Computed values

r2SCAN shifted to the HSE06 gap run on NaAu(IO3)4 (P2_1/c) finished: refractive index for 589 nm light polarised parallel to the b-axis = 1.92, 589 nm refractive index for polarization 51° off the c-axis = 2.21, n (λ = 589 nm, E at 25° to a) = 2.31